Calculated properties

Q: What does HSE give for AuNb4Te8 (R-3m)?
A: The size of the largest magnetic moment inside any niobium atomic sphere is 0.41 Bohr magnetons.

Task: estimate the DD-r2SCANH result for Mg2OS (Pmmn).
Answer: calculated Eg 5.42 eV